HSE06 hybrid DFT run on GaO(OH) (space group Pmn21) finished: m*_DOS,e (HSE06) = 0.40 m_0, n-type Fermi surface complexity factor N_v*K* from HSE06 = 1, smallest principal electron effective mass (HSE06) = 0.33 m_0, HSE06 electron effective mass along the heaviest direction = 0.51 m_0, assured electron Fermi-surface complexity factor N_v*K* at the HSE06 level = 1, assured electron DOS mass m_de calculated with the HSE06 hybrid functional = 0.40 m_0
r2SCAN meta-GGA run on K2Sb(CO3)(PO4) (space group P21/m) finished: ΔE_f = -1.99 eV atom⁻¹